Simulation summary

- cubic MgS(100)/orthorhombic Ca₂Ge(001) interface: r2SCAN+rVV10 with HSE06 band edges valence band offset (film relative to the substrate) -3.02 eV, conduction band offset (film relative to the substrate) 0.124 eV
- Fm-3m HgF2(100) on R-3m CaCN2(01-12): r2SCAN+rVV10 with HSE06 band edges valence band offset (film relative to the substrate) -1.94 eV, conduction band offset (film relative to the substrate) -4.30 eV
- Pnnm RuP2(010) on Fm-3m RbI(110): r2SCAN+rVV10 with HSE06 band edges valence band offset (film relative to the substrate) 1.03 eV, conduction band offset (film relative to the substrate) -2.53 eV
- trigonal MgI₂(0001)/rhombohedral BaGeF₆(112̄0) interface: r2SCAN+rVV10 with HSE06 band edges valence band offset (film relative to the substrate) 3.92 eV, conduction band offset (film relative to the substrate) -0.50 eV
- P63/mmc CaIn2P2(0001) on P63/mmc SrIn2P2(0001), fit 2: r2SCAN+rVV10 with HSE06 band edges valence band offset (film relative to the substrate) 0.0425 eV, conduction band offset (film relative to the substrate) 0.181 eV
- tetragonal Ga₂AsP(112) [zincblende (110)]/cubic Y₂O₃(110) interface: r2SCAN+rVV10 with HSE06 band edges valence band offset (film relative to the substrate) 3.56 eV, conduction band offset (film relative to the substrate) -0.363 eV
- cubic Na₂S(111)/cubic Na₂Se(111) interface: r2SCAN+rVV10 with HSE06 band edges valence band offset (film relative to the substrate) -0.520 eV, conduction band offset (film relative to the substrate) 0.118 eV
- hexagonal AlN(101̄0)/trigonal Te(101̄0) interface: r2SCAN+rVV10 with HSE06 band edges valence band offset (film relative to the substrate) -1.98 eV, conduction band offset (film relative to the substrate) 3.25 eV